| Crystal | Symmetry | System | Theory | Remark | Result |
|---|---|---|---|---|---|
| Ir (100)/Ba2MgWO6 (100) interface | - | - | r²SCAN+rVV10 | this method failed a lab check: work of separation | ideal work of separation 1.54 J/m² |
| LaTa2N4 | Cmcm | - | r²SCAN | - | Ta quadrupolar coupling constant C_Q (absolute value) 1668 MHz; maximum tantalum nuclear quadrupole resonance (NQR) frequency 357 MHz |
| ZrPdSi | Pnma | - | HSE06 | - | average volume per atom 16.3 Å³/atom |
| Cs3Ca2I2Cl5 | I4/mmm | - | r²SCAN+rVV10 | - | density of states effective mass for electrons 1.3 m₀; effective density of states in the conduction band at room temperature 3.7e+19 cm⁻³; gap to the next-higher conduction band 0.05 eV; m_h* 2.6 m₀; density of states effective mass of holes 7.3 m₀; effective density of states for holes at room temperature 4.9e+20 cm⁻³ |
| Mg3Al14O24 | Cm | O vacancy, site 2a at 0.27 0 0.63, in the growth that favours it most | r²SCAN with HSE06 band edges | further charges may be stable | charge-state +2 formation energy (E_F at the VB maximum) -5.31 eV; charge-state +1 formation energy (E_F at the VB maximum) -2.42 eV; charge-state 0 formation energy (E_F at the VB maximum) 1.39 eV |
| Y2Pd3Al5 | Ibam | - | r²SCAN | - | 11 component of the elastic stiffness tensor in Voigt notation 173 GPa; 12 component of the elastic stiffness tensor in Voigt notation 89.6 GPa; 13 component of the elastic stiffness tensor in Voigt notation 64.2 GPa; 22 component of the elastic stiffness tensor in Voigt notation 159 GPa; 23 component of the elastic stiffness tensor in Voigt notation 86.6 GPa; 33 component of the elastic stiffness tensor in Voigt notation 164 GPa |
| La3Pt4In2Ge2 | P-3m1 | - | r²SCAN | - | EFG V_zz (In) -6.59 ×10²¹ V/m²; asymmetry parameter of the electric field gradient at In 0.00; In quadrupolar coupling constant C_Q (absolute value) 123 MHz; maximum indium nuclear quadrupole resonance (NQR) frequency 20.5 MHz; EFG V_zz (Ge) 3.94 ×10²¹ V/m²; asymmetry parameter of the electric field gradient at Ge 0.00 |
| La2ZnMnO6 | C2/m | - | HSE06 | - | largest absolute integrated magnetization in any Mn atomic sphere 2.62 μB |
| CsBeUN3 | P21/m | - | HSE06 | - | calculated energy gap 2.59 eV |
| Ba2Zr7O16 | R-3 | N on O's site, site 18f at 0.01 0.29 0.14 | r²SCAN with HSE06 band edges | further charges may be stable | number of unpaired spins in charge state +3 2; number of unpaired spins in charge state +2 1; number of unpaired spins in charge state -1 0.00 |
| σ-Ta2Al | P42/mnm | +1% uniaxial strain along [100], other dimensions held | optPBE-vdW | - | average DOS within approximately ±0.4 eV of the Fermi level 0.648 states/eV per atom |
| K2CdSnS4 | I-4 | under 1 GPa pressure | r²SCAN | - | static dielectric constant 10.6 |
| V3MoRu2 | P4/mmm | - | r²SCAN | - | V 3d PDOS at E_F (states/eV/V atom) 0.97; Mo 4d PDOS at E_F (states/eV/Mo atom) 0.18; Ru 4d PDOS at E_F (states/eV/Ru atom) 0.46 |
| CePaSe2 | R-3m | - | HSE06 | - | calculated energy gap 0.00 eV |
| In2AlSb3 | I-4m2 | Mg on In's site, in the growth that favours it most | r²SCAN+rVV10 with HSE06 band edges | - | defect formation energy with E_F halfway between the VBM and CBM 0.23 eV |
| GaPO4 (0001)/BaCu2Se2 (001) interface | - | - | r²SCAN+rVV10 | - | closest atomic contact across the interface 2.34 angstrom |
| Y2NiGe | Amm2 | - | PET-OMat-S (machine-learned potential) | without LO-TO splitting | ω_max(Γ) 203 cm⁻¹ |
| NbAs (101)/CaNb2O4 (010) interface | - | - | r²SCAN+rVV10 | - | closest atomic contact across the interface 2.87 angstrom; interface dipole Δ 2.88 eV |
| CuFe2Ti3(PO4)6 | P1 | - | r²SCAN+U | - | density ρ 3.37 g/cm3 |
| palmierite-type Ba3(PO4)2 | - | O_i center | HSE06 | - | (2-/1-) charge transition level above the VBM 3.80 eV; (2-/1-) charge transition level below the CBM 3.20 eV |
| AgOF2 | C2 | - | HSE06 | - | calculated energy gap 2.51 eV |
| VSe2 | P63/mmc | in the VS2 lattice | r²SCAN+D3(BJ) | without LO-TO splitting | ω_max(Γ) 385 cm⁻¹ |
| ScNiGe | Pnma | - | r²SCAN, from the Fermi surface | - | mean intraband plasma frequency 3.54 eV |
| ordered CaS0.2Se0.8 | Immm | - | r²SCAN | doubtful | CBM effective mass 0.40 m₀ |
| TaCoRuCu | Pmmm | - | r²SCAN | - | rigidity modulus 103 GPa; Young's modulus (Y) 269 GPa; transverse contraction ratio 0.30; density ρ 12.7 g/cm3; bulk modulus under hydrostatic loading 226 GPa; A^U 1.2 |
| WMn2B | Cmcm | - | r²SCAN+rVV10 | - | bulk modulus K 259 GPa |
| Gd2MoO6 | C2/c | - | r²SCAN | - | pressure coefficient dω/dp of the highest optical phonon 2.0 cm-1/GPa; mode Grüneisen parameter γ(ω_max) 0.27; lowest Grüneisen parameter among modes from 50 cm-1 upward -1.1; bulk modulus B 117 GPa |
| Rb2MgH4 | Pnma | - | HSE06 | - | calculated smallest valence-to-conduction band separation at the same k-point 5.01 eV; calculated energy gap including spin-orbit interaction 4.97 eV |
| K6O2S | P-31m | under 1.5 GPa pressure | PET-OMat-S (machine-learned potential) | - | lowest ω_opt(Γ) (< 0 if imaginary) 30.32 cm⁻¹ |
| SrRh2Sn2 | P4/nmm | - | PBEsol+SOC | - | plasma frequency along the a axis 4.1 eV; ħω_p,c 2.3 eV |
| KSr2Cr4P4 | I4mm | - | r²SCAN+rVV10 | - | formation energy per atom -0.70 eV/atom |
| Li5Rh3O8 | P-1 | - | r²SCAN+SOC | - | magneto-crystalline anisotropy energy density K_MCA 4.31 MJ/m³; anisotropy energy E_ani 1.3 meV per magnetic atom; net spin magnetization 0.16 T |